HSE06 with spin–orbit coupling gives conduction-band electrons in ordered Ba0.8Ca0.2F2 in I4/m, no. 87 a Seebeck coefficient at 600 K (doping 1e+18 per cm³) of -504 μV/K, a Seebeck coefficient at 600 K (doping 1e+19 per cm³) of -308 μV/K, a Seebeck coefficient at 600 K (doping 1e+20 per cm³) of -136 μV/K and a Seebeck coefficient at 600 K (doping 1e+21 per cm³) of -50 μV/K.
r2SCAN meta-GGA predicts that Ga2InIr2 in I4/mmm, no. 139 has an interband ε2 (0.5 eV) of 14, an interband ε2 (0.75 eV) of 22, an interband ε2 (1 eV) of 28, an interband ε2 (1.25 eV) of 36, an interband ε2 (1.5 eV) of 30 and an interband ε2 (2 eV) of 17.
HSE06 hybrid DFT predicts that the YAgC2O6(11-1) surface in C2/c, no. 15 (O-terminated, with CO, O, Ag, O and YCO2 beneath, from the bulk band edges) has a surface electron affinity of 4.26 eV.
r2SCAN meta-GGA gives Ag5PO4 in Pmn2_1, no. 31 a net magnetic moment of 0.00 μB/atom.
r2SCAN meta-GGA gives KUO11N3 in C2/c, no. 15 an elastic constant (C11) of 31.8 GPa, an elastic constant (C12) of 9.3 GPa, an elastic constant (C13) of 10.3 GPa, an elastic constant (C22) of 15.9 GPa, an elastic constant (C23) of 13.0 GPa and an elastic constant (C33) of 25.7 GPa.
DFT-LDA gives an ultrathin sheet of Sn4GeS4Se6 in Cm, no. 8 (1 layer thick) a hole mass (harmonic mean over directions) of 0.312 m_e.
HSE06 hybrid DFT predicts that In2GaAlSb4 in P-4m2 has a calculated smallest direct gap of 0.768 eV.
r2SCAN meta-GGA predicts that trigonal BaSi2 in P-3m1 (+1.5% biaxial strain in the (10-10) plane, other dimensions held) has a lowest optical phonon at the zone centre (negative if imaginary) of 129.8 cm⁻¹.